Simulation summary

Compound  Symmetry  Theory  Result
rock-salt ZrC  Fm-3m  SCAN  volume of the conventional unit cell (Z = 4) 104.2 Å³
CSi4  C2/m  r2SCAN meta-GGA  conventional cell volume (20 atoms) 316.8 Å³
Nb5V2  R-3m  PET-OMat-S (machine-learned potential)  volume of the conventional unit cell (hexagonal axes) 357.0 Å³; number of atoms in the cell 21
In4Se3S2  C2/m  r²SCAN+rVV10  unit cell volume (18 atoms) 438.1 Å³
Al3BN2P2  P-4m2  PET-OMat-S+D3(BJ) (machine-learned potential)  unit cell volume (Z = 1) 101.7 Å³
TiCu2Al  P63/mmc  EAM (force field)  unit cell volume (Z = 2) 123.9 Å³
Ti4O5  I4/m  r²SCAN+U  conventional cell volume (18 atoms) 190.1 Å³
WTiC2  P-6  r2SCAN meta-GGA  cell volume (12 atoms) 134.5 Å³
In3SbTe2  Immm  r2SCAN meta-GGA  unit cell volume (Z = 2) 352.5 Å³
Zn3In2S6  P3m1  DFT (PBEsol)  conventional cell volume 232.1 Å³; number of atoms in the cell 11; volume per atom 21.10 Å³
Fe3O2F2  Pmma  r²SCAN+U  cell volume V 167.9 Å³; number of formula units Z 2
Ga3AlN2As2  Cm  PET-OMAD-S (machine-learned potential)  unit-cell volume (16 atoms) 261.8 Å³